Y6C2Se2S (space group C2/m) was studied in r²SCAN, where its L* (CIELAB colour) equals 63, its CIELAB red-green coordinate a* equals -5, its colour coordinate b* equals 0.00 and its CIELAB chroma C* equals 5.

BaMg$_3$ (space group Fm$\bar{3}$m, cubic) was studied in r²SCAN, where its L* (CIELAB colour) equals 83, its CIELAB red-green coordinate a* equals 1, its colour coordinate b* equals -3 and its CIELAB chroma C* equals 3.

Within r²SCAN, NiSc$_6$Se$_5$ (space group C2/m, monoclinic) is found to have a L* (CIELAB colour) of 59, a CIELAB red-green coordinate a* of 2, a colour coordinate b* of -5 and a CIELAB chroma C* of 5.

Zr2CuSb3 (space group P-4m2) was studied in r²SCAN, where its L* (CIELAB colour) equals 71, its CIELAB red-green coordinate a* equals 2, its colour coordinate b* equals 0.00 and its CIELAB chroma C* equals 2.

Within r2SCAN+rVV10, NbPd$_2$Se$_3$ (space group P2$_1$/m, monoclinic) is found to have a L* (CIELAB colour) of 70, a CIELAB red-green coordinate a* of -2, a colour coordinate b* of 0.00 and a CIELAB chroma C* of 3.

CrFe2Ir (space group I4/mmm) was studied in r²SCAN, where its L* (CIELAB colour) equals 80, its CIELAB red-green coordinate a* equals 2, its colour coordinate b* equals -4 and its CIELAB chroma C* equals 5.

SrAlGe$_3$ (space group I4mm, tetragonal) was studied in r²SCAN, where its L* (CIELAB colour) equals 78, its CIELAB red-green coordinate a* equals -5, its colour coordinate b* equals -2 and its CIELAB chroma C* equals 6.

Within r²SCAN, Y$_3$Cu$_4$Zn$_2$ (space group Amm2, orthorhombic) is found to have a L* (CIELAB colour) of 77, a CIELAB red-green coordinate a* of -3, a colour coordinate b* of -2 and a CIELAB chroma C* of 4.

Within r²SCAN, HfNb$_2$Zn$_6$ (space group R$\bar{3}$m, rhombohedral) is found to have a L* (CIELAB colour) of 77, a CIELAB red-green coordinate a* of 0.00, a colour coordinate b* of 4 and a CIELAB chroma C* of 4.

Within r²SCAN, La$_5$Ni$_6$Al$_{11}$ (space group Cmmm, orthorhombic) is found to have a L* (CIELAB colour) of 80, a CIELAB red-green coordinate a* of -1, a colour coordinate b* of 1 and a CIELAB chroma C* of 1.

Within r²SCAN, Ca$_2$ZnGa$_7$ (space group P$\bar{4}$m2, tetragonal) is found to have a L* (CIELAB colour) of 82, a CIELAB red-green coordinate a* of 1, a colour coordinate b* of -2 and a CIELAB chroma C* of 2.

Sr$_2$Ag$_3$Ga$_2$ (space group Cmcm, orthorhombic) was studied in r²SCAN, where its L* (CIELAB colour) equals 81, its CIELAB red-green coordinate a* equals -1, its colour coordinate b* equals -1 and its CIELAB chroma C* equals 1.

Within r²SCAN, Ni$_2$Al$_2$Si (space group P$\bar{3}$m1, trigonal) is found to have a L* (CIELAB colour) of 73, a CIELAB red-green coordinate a* of 0.00, a colour coordinate b* of 1 and a CIELAB chroma C* of 1.

TbCuPb (space group P6$_3$mc, hexagonal) was studied in r²SCAN, where its L* (CIELAB colour) equals 80, its CIELAB red-green coordinate a* equals 0.00, its colour coordinate b* equals 7 and its CIELAB chroma C* equals 7.

NiPd$_3$Al$_4$ (space group P4/mmm, tetragonal) was studied in r²SCAN, where its L* (CIELAB colour) equals 67, its CIELAB red-green coordinate a* equals 23, its colour coordinate b* equals 5 and its CIELAB chroma C* equals 23.

BaIr$_2$GeB (space group I4mm, tetragonal) was studied in r²SCAN, where its L* (CIELAB colour) equals 67, its CIELAB red-green coordinate a* equals -1, its colour coordinate b* equals 3 and its CIELAB chroma C* equals 3.

Within r2SCAN+rVV10, Y5Te6 (space group C2/m) is found to have a L* (CIELAB colour) of 51, a CIELAB red-green coordinate a* of -7, a colour coordinate b* of -9 and a CIELAB chroma C* of 12.

Y$_5$ZrRh$_6$ (space group Immm, orthorhombic) was studied in r²SCAN, where its L* (CIELAB colour) equals 71, its CIELAB red-green coordinate a* equals 5, its colour coordinate b* equals 12 and its CIELAB chroma C* equals 12.

Y3Mg2Pd4 (space group C2/m) was studied in r²SCAN, where its L* (CIELAB colour) equals 78, its CIELAB red-green coordinate a* equals 1, its colour coordinate b* equals 10 and its CIELAB chroma C* equals 10.

Within r²SCAN, Zr$_6$BAs$_2$ (space group P$\bar{6}$2m, hexagonal) is found to have a L* (CIELAB colour) of 80, a CIELAB red-green coordinate a* of -4, a colour coordinate b* of 15 and a CIELAB chroma C* of 16.

Within r²SCAN, LaAu4Ga (space group Cmcm) is found to have a L* (CIELAB colour) of 83, a CIELAB red-green coordinate a* of 0.00, a colour coordinate b* of 12 and a CIELAB chroma C* of 12.

Within r²SCAN, Ta$_2$GeB (space group P6$_3$/mmc, hexagonal) is found to have a L* (CIELAB colour) of 73, a CIELAB red-green coordinate a* of 4, a colour coordinate b* of -4 and a CIELAB chroma C* of 6.

Within r²SCAN, Y$_5$In$_4$Ga (space group P4/mmm, tetragonal) is found to have a L* (CIELAB colour) of 82, a CIELAB red-green coordinate a* of 1, a colour coordinate b* of -2 and a CIELAB chroma C* of 2.

YCu$_2$Zn$_3$ (space group P6/mmm, hexagonal) was studied in r²SCAN, where its L* (CIELAB colour) equals 80, its CIELAB red-green coordinate a* equals 5, its colour coordinate b* equals 24 and its CIELAB chroma C* equals 24.